DFT results

Within r²SCAN, harmonic, silica [#122] (element: O) is found to have a single-axis r.m.s. atomic displacement √⟨u²⟩ of O at T = 298 K (r2SCAN meta-GGA) of 0.113 Å.